Calculated properties

According to HSE06 hybrid DFT, AlBO3 [C2/c] has a theoretical minimum direct band gap of 8.83 eV. At the r2SCAN meta-GGA level, HfPtCuGa [F-43m] shows a ΔH_f of -0.67 eV atom⁻¹. At the HSE06 hybrid DFT level, Pr2MoO6 [I4_1/acd] (remark: 4f levels left out) shows a theoretical band gap E_g of 3.89 eV. At the DFT (PBEsol) level, SbAsN6 [R3] (+1.5% axial strain in the [11-20] direction) shows a theoretical minimum direct energy gap of 0.819 eV. At the r2SCAN meta-GGA level, BaZn3In2O7 [P63mc] shows a first-neighbor distance r(Zn–O) of 1.93 angstrom, a first-neighbor distance r(In–O) of 2.04 angstrom and a first-neighbor distance r(Ba–O) of 2.85 angstrom. According to r²SCAN with HSE06 band edges, Rh_i in LaRhO3 [Pnma] has an emission linewidth at room temperature for hole capture by the 0 charge state of 0.32 eV. According to r²SCAN+rVV10, C12H6F6N2O [C2/c] has a ΔH_f of -0.57 eV atom⁻¹. At the r²SCAN+rVV10 level, C10H6N4O4S2 [P21/c] shows a hull distance of 475 meV atom⁻¹, a cohesion energy of 4.93 eV atom⁻¹ and a volumetric mass density of 1.86 g/cc. At the rev-vdW-DF2 level, a sheet of HfPtS4 [C2/m] (1 layer) shows an energy of cleavage of 0.29 J/m². At the r2SCAN meta-GGA level, Hf2RuZn [P4/mmm] shows a mean ε2 over 800–2500 nm (interband only, no Drude term) of 30. According to r²SCAN+SOC, YCuSnSe3 [Cmcm] has an energy separation of the spin-split valence bands of 0.00 meV, a VB spin-splitting coefficient α of 0.00 eV Å, a spin splitting of the conduction band of 0.00 meV and a spin-splitting coefficient α_CB of 0.00 eV Å. According to r²SCAN+U, Mn4B6O13 [I-43m] (temperature: 300) has a Γ_4ph/Γ_total of heat-carrying phonons at room temperature (r2SCAN+U, BTE) of 5.0 % and a r2SCAN+U BTE phonon MFP at 50% thermal conductivity accumulation at room temperature of 136.0 nm.